DFT (r2SCAN) run on YFeSb2 [P4/nmm] finished: 5p orbital population per Sb atom (occupied states) = 3.7, band center ε_5p − E_F of occupied Sb states = -3.32 eV
r2SCAN+rVV10 run on C29H4 [No. 2] finished: E_form = -0.01 eV/atom
DFT (r2SCAN) run on Mn3Nb6O11 [No. 164] finished: E_form = -2.38 eV/atom
DFT (r2SCAN) run on Mg2Pt8As [No. 123] finished: avg. Bader vol. (Mg) = 4.9 Å^3, avg. Bader vol. (Pt) = 18.6 Å^3, avg. Bader vol. (As) = 12.9 Å^3
r2SCAN + SOC run on calcium nitride fluoride [No. 160] finished: SOC-induced valence-band spin splitting = 0.00 meV, spin-splitting energy ΔE (CB) = 0.00 meV
r2SCAN+D3(BJ)-ATM run on RbLiPdF6 [No. 149] finished: calculated smallest direct gap = 2.860 eV
DFT (r2SCAN) run on YHfCu2Ga2 [No. 187] finished: calculated electronic band gap = 0.00 eV
DFT (r2SCAN) run on AgF2H [No. 194] finished: volume = 14.0 Å³ per atom
hybrid DFT (HSE06) run on ordered Cd0.25Zn0.5Hg0.25Se0.25Te0.75 [No. 8] finished: lowest optical-branch frequency at the BZ center (negative for an imaginary mode) = 27.39 1/cm
TPSSh run on RbLiCdS2 [P3m1], on the lattice of CsLiCdS2 finished: calculated electronic band gap = 2.37 eV
DFT (r2SCAN) run on MoCrB2 [No. 109] finished: largest atom-resolved magnetic moment = 1.08 μB, saturation magnetization = 0.00 T, magnitude of the spin polarisation P at the Fermi energy = 0.00 %, lowest energy among non-FM spin configurations, referenced to FM = -30 meV per magnetic atom
phonons at Γ and the response to a field (r2SCAN+rVV10) run on ScSbSe3 [No. 160], temperature: 600, bands: hse06, carriers: electrons, doping: 19 finished: static relative permittivity supplied to AMSET = 38.5, ħω_po = 22 meV
DFT (r2SCAN) run on alpha-Ti6Sn5 finished: bulk elastic modulus = 108 GPa
r2SCAN+U run on RbFeSbF6 [No. 1] finished: electron effective mass m_e* (5° off the b-axis) = 2.0 m₀, effective electron mass at 25° to the ab-plane normal = 4.2 m₀, electron eff. mass (24° off the (100) normal) = 5.1 m₀
r2SCAN with HSE06 band edges run on KNaS [No. 62], Na vacancy defect (Vac_Na), in the growth limit that most favours this defect (remark: further charges may be stable) finished: ΔH_f (E_F = E_VBM + E_g/2) = 0.13 eV
optB86b-vdW run on In6C3N2 [No. 166] finished: calculated electronic band gap = 0.00 eV